Computed values

Fe5Ge [P-3m1]; r2SCAN meta-GGA; net magnetic moment 12.25 μB/formula unit